First-principles data

1. monoclinic Au<sub>2</sub>AgFrS<sub>2</sub> (C2/m): HSE06 calculated band gap 2.34 eV
2. Pm-3m ErMg(110) on Pm-3m YbIn(110): r²SCAN+rVV10 work of separation 2.23 J/m², shortest distance across 3.18 Å, contact potential 0.17 eV
3. orthorhombic FeSi<sub>2</sub> (Cmce): DD-r²SCANH excess of the least direct gap over the band gap by DD-r2SCANH 0.07 eV
4. hexagonal BaAg<sub>5</sub>(0001)/cubic MgAl<sub>2</sub>O<sub>4</sub>(111) contact: r²SCAN+rVV10 with HSE06 band edges (remark: this method failed a lab check: a barrier's change between two metals on one substrate) electron barrier 3.76 eV, hole barrier 3.51 eV
5. PtAg8 (I4/mmm), (001) surface, 4.0 Å film: r2SCAN (remark: doubtful) density of states within about 0.2 eV of the Fermi level 0.275 states/eV per atom
6. tetragonal AuCuTiHf (P4mm): r2SCAN states at the Fermi level 0.54 per eV per atom
7. Sr3Mg7Pd4 (C2/m): r2SCAN volume 23.5 Å³/atom
8. orthorhombic In<sub>2</sub>Au<sub>5</sub>Pd (Pbam), zinc-for-indium substitution (Zn<sub>In</sub>), Zn doping level: 25%: r²SCAN+SOC density of states within about 0.4 eV of the Fermi level 0.337 states/eV per atom
9. tetragonal AgTi<sub>2</sub> (I4/mmm), Pd as a dilute alloying solute: r2SCAN (remark: it replaces Ag) heat of solution at saturation 0.11 eV, change of volume -3.6 Å³ per solute atom
10. orthorhombic GaAgMg (Pmma): r2SCAN permittivity at 633 nm (ε1) -19, permittivity at 633 nm (ε2) 26
11. hexagonal AuTa<sub>4</sub>SiC<sub>2</sub> (P-6m2): r2SCAN width of hyperbolic range 0.00 eV, mean interband ε2 from 800 to 2500 nm 39
12. orthorhombic In<sub>4</sub>RhCoSr<sub>2</sub> (Amm2): r2SCAN field gradient Vzz (Co) 2.67 ×10²¹ V/m², field gradient's asymmetry (Co) 0.20, quadrupole coupling size (Co) 27.2 MHz, highest NQR line (Co) 5.80 MHz, field gradient Vzz (Rh) 4.07 ×10²¹ V/m², field gradient's asymmetry (Rh) 0.23
13. La2InSi2 (P4/mbm): r2SCAN absorption of a small sphere in water (400 to 700 nm) 15 μm²/μm³, absorption of a small sphere in water (700 to 1350 nm) 4.5 μm²/μm³
14. trigonal ZrAl<sub>2</sub>Ba<sub>3</sub>O<sub>8</sub> (P-3m1): r2SCAN quadrupole coupling size (Zr) 9.02 MHz, highest NQR line (Zr) 2.71 MHz
15. trigonal Bi<sub>2</sub>Mg<sub>2</sub>Sr (P-3m1): r²SCAN+rVV10 shifted to the HSE06 gap refractive index at 589 nm (across c) 4.09, refractive index at 589 nm (along c) 4.11
16. tetragonal GaIr<sub>3</sub>V<sub>2</sub> (P4/mmm): r2SCAN bulk modulus 260 GPa
17. Ca4(CN2)N2 (Pnma), Li on Ca's site, site 4c at 0.11 0.25 0.17: r²SCAN with HSE06 band edges zero phonon line (electron capture at charge 0) 1.97 eV, relaxation energy (electron capture at charge 0) 0.58 eV, mean phonon energy (electron capture at charge 0) 52 meV, lower bound on the Huang Rhys factor (electron capture at charge 0) 11.1, classical barrier to nonradiative capture (electron capture at charge 0) 0.83 eV, emission peak if radiative (electron capture at charge 0) 1.39 eV
18. monoclinic IrY<sub>3</sub>Sr (P2<sub>1</sub>/m): r2SCAN states at Fermi level with spin-orbit coupling 0.87 per eV per atom
19. HfTi2Ge (Cmcm), (001) surface: r2SCAN surface energy 2.10 J/m2
20. rhombohedral ZnCdMgS<sub>3</sub> (R3m), +2% axial strain in the [11-20] direction: PBEsol lowest optical phonon at the zone centre (negative if imaginary) 43.43 cm⁻¹, mean electronic relative permittivity 5.427, long-wavelength refractive index (mean over directions) 2.329
21. MnZrS4 (P2/m): r²SCAN+rVV10 shifted to the HSE06 gap calculated onset above band gap 0.48 eV, onset of direct absorption at 10 per μm 1.50 eV, direct absorption at 589 nm 29 per μm, efficiency of an ideal solar cell 0.5 μm thick by direct absorption 15.8 %
22. perovskite CrTbO<sub>3</sub>: r2SCAN (remark: 4f moments left out) net magnetic moment 0.00 μB/atom
23. MnPdF4 (R-3): r²SCAN+U+rVV10 largest atomic moment 4.26 μB, magnetisation 0.00 T, lead of parallel spins over the best other order -59 meV per magnetic atom
24. BiPO4 (P21/m), N on O's site, site 2e at 0.76 0.25 0.32: r²SCAN with HSE06 band edges unpaired electrons (charge +1) 2, unpaired electrons (charge 0) 1, unpaired electrons (charge -1) 0.00
25. tetragonal MnW<sub>4</sub>Ta<sub>5</sub> (P4/mmm): r2SCAN elastic constant (C11) 399 GPa, elastic constant (C12) 196 GPa, elastic constant (C13) 176 GPa, elastic constant (C33) 416 GPa, elastic constant (C44) 80.2 GPa, elastic constant (C66) 72.6 GPa
26. tetragonal Pd<sub>2</sub>CaSi<sub>2</sub> (I4/mmm): r2SCAN states at the Fermi level per eV per atom of its element (Ca 3d) 0.44, states at the Fermi level per eV per atom of its element (Pd 4d) 0.37, states at the Fermi level per eV per atom of its element (Si 3p) 0.53
27. orthorhombic CoNdSi<sub>2</sub> (Cmcm): r2SCAN mean interband ε2 from 800 to 2500 nm 24
28. monoclinic In<sub>2</sub>PdLi<sub>3</sub>O<sub>6</sub> (C2/m): r2SCAN electron mass (at 4° from a) 1.6 m_e, electron mass (at 4° from the normal to the ab plane) 2.5 m_e, electron mass (along b) 3.1 m_e
29. monoclinic PdAgAs<sub>2</sub>O<sub>7</sub> (C2): r2SCAN elastic constant (C44) 18.9 GPa, elastic constant (C55) 66.2 GPa, elastic constant (C66) 12.9 GPa, elastic constant (C15) -16.1 GPa, elastic constant (C25) 28.7 GPa, elastic constant (C35) 10.4 GPa
30. tetragonal CuCaSr<sub>2</sub>Ba (P4/mmm): r2SCAN states at the Fermi level per eV per atom of its element (Ba 5d) 1.58, states at the Fermi level per eV per atom of its element (Sr 4d) 0.82, states at the Fermi level per eV per atom of its element (Ca 3d) 0.40, states at the Fermi level per eV per atom of its element (Cu 3d) 0.035
31. trigonal Bi<sub>2</sub>LaBa<sub>3</sub>O<sub>9</sub> (P-3m1): r2SCAN electrons per atom (filled shells, Ba 5p) 5.9, band centre from the Fermi level (filled shells, Ba 5p) -13.05 eV, electrons per atom (filled shells, La 5d) 1.3, band centre from the Fermi level (filled shells, La 5d) -3.81 eV, electrons per atom (filled shells, La 4f) 0.3, band centre from the Fermi level (filled shells, La 4f) -2.89 eV
32. hexagonal Mo<sub>3</sub>Zn<sub>2</sub>O<sub>8</sub> (P6<sub>3</sub>mc): r²SCAN+U energy above hull 94 meV/atom, density 6.35 g/cm³